Compound	Symmetry	System	Functional	Result
O3-NiO2	-	-	r²SCAN+U+rVV10	linear pressure coefficient of Eg -54.0 meV/GPa; computed volume deformation potential of the band gap aV 2.58 eV; computed volume deformation potential of the minimum direct band gap 1.76 eV; bulk modulus (K) 47.9 GPa
Hf3ZrS8	R-3m	+1.2% uniaxial strain along [1-100]	GLLB-SC	computed Eg^dir 2.111 eV